With r2SCAN with spin–orbit coupling, we obtain for mobile holes (h⁺) in trigonal BaSi₂ (remark: The undoped crystal's own electrons and holes change the coefficient by 10 μV/K or more up to 10²¹ per cm³ at 300 K, up to 10²¹ at 600 K and up to 10²¹ at 900 K, and the second set's often at heavier doping and lower temperature too. Those values, of which some even have their sign reversed, hang on the overlap, and on giving electrons and holes the same relaxation time. r2SCAN can close a real gap. HSE06 gives these bands no gap) a Seebeck coefficient at 600 K (doping 1e+18 per cm³) of -3 μV/K, a Seebeck coefficient at 600 K (doping 1e+19 per cm³) of -3 μV/K, a Seebeck coefficient at 600 K (doping 1e+20 per cm³) of -3 μV/K and a Seebeck coefficient at 600 K (doping 1e+21 per cm³) of -1 μV/K.
With r2SCAN with spin–orbit coupling, we obtain for CB electrons in Ca₂AsI in R-3m a Seebeck coefficient at 900 K (doping 1e+18 per cm³) of -651 μV/K, a Seebeck coefficient at 900 K (doping 1e+19 per cm³) of -453 μV/K, a Seebeck coefficient at 900 K (doping 1e+20 per cm³) of -260 μV/K and a Seebeck coefficient at 900 K (doping 1e+21 per cm³) of -97 μV/K.
Calculations on Mg4Rh3Ag in I4/mmm with r2SCAN yield an absorption of a small sphere in water (400 to 700 nm) of 23 μm²/μm³ and an absorption of a small sphere in water (700 to 1350 nm) of 5.2 μm²/μm³.
With r2SCAN, we obtain for TaNbWMo in F-43m (+0.75% uniaxial strain along [001]) a volume of 16.8 Å³ per atom.
With r2SCAN, we obtain for SrLa₈Ir₄ in C2/m a formation energy of -0.63 eV per atom.
Calculations on AgAlP₂Se₆ in C2 with r2SCAN and r2SCAN+rVV10 (remark: signs depend on the cell's orientation) yield an electrons' part of the Pockels coefficient (r12) of 3.73 pm/V, an electrons' part of the Pockels coefficient (r61) of 3.72 pm/V, an electrons' part of the Pockels coefficient (r22) of -3.53 pm/V, an electrons' part of the Pockels coefficient (r32) of 0.52 pm/V, an electrons' part of the Pockels coefficient (r43) of 0.28 pm/V and an electrons' part of the Pockels coefficient (r41) of 0.06 pm/V.
Calculations on TiTaO4 in Cmmm with r2SCAN+U yield a field gradient Vzz (Ti) of 5.17 ×10²¹ V/m², a field gradient's asymmetry (Ti) of 0.93, a quadrupole coupling size (Ti) of 30.9 MHz, a highest NQR line (Ti) of 6.01 MHz, a field gradient Vzz (Ta) of 24.7 ×10²¹ V/m² and a field gradient's asymmetry (Ta) of 0.57.
Calculations on neutral antisite Zn on the Mo sublattice in MoPd₆Zn in P4/mmm (32-atom cell) with r2SCAN yield a density of states within about 0.4 eV of the Fermi level of 0.637 states/eV per atom.
Calculations on Nb₃Pt₂ in P6₃/mmc with r2SCAN yield an elastic constant C33 of 290.4 GPa, an elastic constant C44 of 78.85 GPa and a Poisson's ratio (Hill average) of 0.427.
With r2SCAN+rVV10, we obtain for Er(OH)₂Cl in P2₁/m a field gradient Vzz (Cl) of -4.98 ×10²¹ V/m², a field gradient's asymmetry (Cl) of 0.52, a quadrupole coupling size (Cl) of 9.83 MHz and a highest NQR line (Cl) of 5.13 MHz.
Calculations on CsLuUS₅ in Cmcm with r2SCAN+rVV10 yield an electrons per atom (filled shells, U 5f) of 2.9, a band centre from the valence band top (filled shells, U 5f) of -0.88 eV, an electrons per atom (filled shells, S 3p) of 4.5 and a band centre from the valence band top (filled shells, S 3p) of -3.05 eV.
With r2SCAN with HSE06 band edges, we obtain for ScNi₂ on top of In₂AsP(001) (remark: this method failed its lab check) an electron barrier of -0.27 eV and a hole barrier of 1.02 eV.
Calculations on N incorporated on the S sublattice in SrCuScSe₂S in Cmcm (in the growth that favours it most) with r2SCAN with HSE06 band edges yield a formation energy with Fermi level in mid gap of 2.21 eV.
Calculations on Ba₂CrSnO₆ in I4/mmm with r2SCAN+U yield an electrons per atom (filled shells, Sn 5p) of 0.9, a band centre from the valence band top (filled shells, Sn 5p) of -4.37 eV, an electrons per atom (filled shells, O 2p) of 5.1 and a band centre from the valence band top (filled shells, O 2p) of -2.20 eV.
Calculations on an O-site vacancy in clinopyroxene MgGeO₃ in C2/c (site 8f at 0.12 0.26 0.12, in the growth that favours it most) with r2SCAN with HSE06 band edges (remark: further charges may be stable) yield a formation energy with Fermi level in mid gap of 0.85 eV.
With rVV10, we obtain for TiSnTaS₆ in P3m1 a volume of 21.1 Å³ per atom.
With r2SCAN+U+rVV10, we obtain for the (10-1) surface of NH4V(NH3)O(PO4) in P21 (ending in HO over N) a moment within spheres of topmost atoms (V) of 0.71 μB.
Calculations on C incorporated on the O sublattice in 9R-BaSiO₃ (site 9e at 0.5 0 0) with r2SCAN with HSE06 band edges (remark: further charges may be stable) yield a transition level above valence band (+4/+2) of 1.71 eV, a transition level below conduction band (+4/+2) of 3.60 eV, a transition level above valence band (+2/0) of 2.20 eV, a transition level below conduction band (+2/0) of 3.11 eV, a transition level above valence band (0/-1) of 2.90 eV and a transition level below conduction band (0/-1) of 2.41 eV.
Calculations on Li₄CuCl₅ in R3m with PBEsol yield an electron effective mass of 0.46 electron masses.
With HSE06 with r2SCAN's spin-orbit shift, we obtain for a vertical WSeTe/MoₓW₁₋ₓSe₂ (x = 0.5) heterostructure of monolayers a theoretical lower sheet's gap of 1.76 eV and a theoretical upper sheet's gap of 1.49 eV.
With r2SCAN, we obtain for ScPd₁₂In₃ in P4/mmm a permittivity at 633 nm (ε1) of -0.94 and a permittivity at 633 nm (ε2) of 32.
Calculations on CuSc2B4O10 in P21/c (at 600 K) with r2SCAN yield a lattice thermal conductivity within one 100 nm grain (a) of 3.4 W/(m K), a lattice thermal conductivity within one 100 nm grain (b) of 3.3 W/(m K) and a lattice thermal conductivity within one 100 nm grain (c) of 4.7 W/(m K).
With r2SCAN+rVV10, we obtain for Li₃CeU₃Se₈ in R-3m a nearest neighbours (Li–Se) of 2.86 Å, a nearest neighbours (U–Se) of 2.89 Å and a nearest neighbours (Ce–Se) of 2.94 Å.
With r2SCAN+U+rVV10, we obtain for Na₂Mn₂Br₇ in C2/m an effective density of valence states at 300 K of 1.2e+20 per cm³, a distance to the next valence band of its spin of 0.01 eV and a distance to the valence top of the other spin of 0.15 eV.